HSE06 gives Na_i migration in ZnO (wurtzite, 1+ charge state) (remark: this method missed its lab check) an E_mig (within the (0 0 1) plane) of 0.97 eV.
r2SCAN gives F_i migration in SiGe (ordered zinc-blende, 1- charge state) (remark: not checked against measurements) an E_m (3D) of 0.91 eV.
r2SCAN predicts that silicon-vacancy-assisted migration of silicon-site selenium in SiC (P6_3mc) (4H, 2- charge state) has an E_mig within the (0 0 1) plane of 5.24 eV, an energy at the top of the highest solute-atom jump of 4.62 eV and an upper bound on the 3D migration barrier of 5.92 eV.
r2SCAN gives Ta_i migration in GaSb (F-43m) (zinc-blende, 2+ charge state, unpaired electrons: 3) (remark: The search reached its limit of time before it had tried every likely hop, so a lower path is likelier than usual; The lowest form's or the saddle's largest moves, in the smaller cell and then in HSE06, add up to over 0.8 Å, so HSE06's value is less sure) an E_m (3D) of 1.47 eV.
CCSD(T) embedded in RPA+ predicts that cesium vacancy migration in CsI (CsCl-type, 1- charge state) (remark: not checked against measurements) has a single-hop diffusion barrier at the shortest hop distance of 4.62 Å of 0.38 eV.
HSE06 gives oxygen-vacancy-assisted migration of oxygen-site nitrogen in ZrO2 (monoclinic, 1- charge state) (remark: this method missed its lab check) an activation energy for migration along [0 1 0] of 2.94 eV.
RPA+ on r²SCAN's orbitals predicts that Fe migration by the interstitial mechanism in TiO2 (rutile, charge +3, unpaired electrons: 3) (remark: The test that the top is a first-order saddle didn't settle; If the spin changes on the way, to 5 unpaired electrons, the barrier in r2SCAN could be as low as 0.20 eV; In HSE06 the form with 5 unpaired electrons is 0.30 eV lower, and its own barrier is 0.24 eV; this method missed its lab check) has an activation energy for migration along [0 0 1] of 0.65 eV.
r²SCAN on a learned potential's paths gives S migration by the vacancy mechanism in Sc2S3 (Fddd) (charge: -2, path: the easiest) a diffusion energy barrier of 1.67 eV.
HSE06 gives Zr_i migration in Si (diamond-cubic, neutral charge state, unpaired electrons: 2) (remark: At the lowest form or the saddle a carrier is only weakly bound, and spreads over much of the supercell) an E_m (3D) of 2.42 eV.
HSE06 on a learned potential's paths predicts that S_i migration in Zn4SeS3 (P-43m) (path: the easiest) has a diffusion energy barrier of 0.62 eV.
r2SCAN gives tantalum-vacancy-assisted migration of tantalum-site tungsten in TaC (Fm-3m) (rock-salt) an E_m (3D) of 4.92 eV and an energy at the top of the highest solute-atom jump of 4.67 eV.
CCSD(T) embedded in RPA+ gives La migration by the vacancy mechanism in La2O3 (hexagonal, charge -3) (remark: not checked against measurements) an activation energy for one hop over the second-shortest distance (3.85 Å) of 1.74 eV.
HSE06 on a learned potential's paths gives Sr_i migration in alpha-SrAl2O4 (ion charge: 2, path: the easiest) a diffusion energy barrier of 1.22 eV.
RPA+ on r²SCAN's orbitals predicts that N_i migration in YF3 (orthorhombic, 3- charge state) (remark: r2SCAN's barrier changed by +0.31 eV from the smaller supercell to the larger, so it may not be converged in the cell's size; this method missed its lab check) has an activation energy for migration along [0 0 1] of 1.61 eV.
HSE06 on a learned potential's paths predicts that chlorine vacancy migration in CaBiO2Cl (P2_1/m) (ion charge: -1, path: the easiest) has a diffusion energy barrier of 0.23 eV.
r2SCAN predicts that tantalum-vacancy-assisted migration of tantalum-site chromium in TaN (P-6m2) (WC-type) has an E_mig within the (0 0 1) plane of 3.22 eV, an energy at the top of the highest solute-atom jump of 2.29 eV and an upper bound on the 3D migration barrier of 4.24 eV.
HSE06 on a learned potential's paths gives oxygen vacancy migration in Sr2CuO3 (Immm) (ion charge: -2, path: the easiest) a diffusion energy barrier of 0.92 eV.
r2SCAN predicts that Ar_i migration in Ga2O3 (β-phase, neutral charge state) (remark: this method missed its lab check) has an activation energy for migration along [0 1 0] of 0.31 eV.
HSE06 on a learned potential's paths gives barium vacancy migration in BaLa2PtO5 (P4/mbm) (ion charge: 2, path: the easiest) a diffusion energy barrier of 4.06 eV.
r2SCAN predicts that O_i migration in Mo (Im-3m) (bcc) has an E_m (3D) of 0.05 eV.
HSE06 predicts that Cr_i migration in ZnSe (zinc-blende, 1+ charge state, unpaired electrons: 5) (remark: this method missed its lab check) has an E_m (3D) of 0.42 eV.
r²SCAN on a learned potential's paths gives O migration by the vacancy mechanism in Sr3IrO6 (R-3) (charge: -2, path: the easiest) a diffusion energy barrier of 1.97 eV.
HSE06 predicts that Ag_i migration in Si3N4 (P6_3/m) (β-phase, 1+ charge state) has a migration barrier E_m in the [0 0 1] direction of 0.07 eV.
r2SCAN gives oxygen-vacancy-assisted migration of oxygen-site nitrogen in GeO2 (rutile, 1+ charge state) (remark: this method missed its lab check) an E_m (3D) of 2.54 eV.